First-principles data

We ran band alignment in G0W0 (on r2SCAN's bands) on the (001) surface of Er(OH)Se in P21/m (remark: about 0.7 eV more on a face of like energy; 4f levels left out) and found that its surface ionisation energy by G0W0 at the most stable face is 5.63 eV and its surface electron affinity by G0W0 is 1.75 eV.
We ran band alignment in G0W0 (on r2SCAN's bands) on the (101̄4) face of K₂Mg₅SnO₈ in R3̄m (remark: a learned potential puts a cut that couldn't be used 0.32 J/m² lower) and found that its surface ionisation energy by G0W0 at the most stable face is 5.36 eV and its surface electron affinity by G0W0 is -0.06 eV.
We ran band alignment in G0W0 (on r2SCAN's bands) on the (110) face of Ga₂SiTe in I4̄2d and found that its surface ionisation energy by G0W0 at the most stable face is 5.52 eV and its surface electron affinity by G0W0 at the most stable face is 3.96 eV.
When the (011) surface of Li3Ba3Sm2ScO9 in C2/c is calculated with band alignment in G0W0 (on r2SCAN's bands) (remark: 4f levels left out), the surface ionisation energy by G0W0 at the most stable face is 6.21 eV and the surface electron affinity by G0W0 is 1.13 eV.
When the (0001) face of K₂SrO₂ in P3̄m1 is calculated with band alignment in G0W0 (on r2SCAN's bands), the surface ionisation energy by G0W0 at the most stable face is 2.74 eV and the surface electron affinity by G0W0 is -1.16 eV.